First-principles data

Q: What does r²SCAN give for Ga13Mg3 (Amm2)?
A: The hyperbolic bandwidth is 0.00 eV and the mean imaginary part of the interband dielectric function from 800 to 2500 nm is 130.

Task: estimate the r2SCAN with HSE06's shift result for amorphous Sb11As10Ge9Se70 (remark: a learned potential made the glass).
Answer: n(1550 nm) 2.807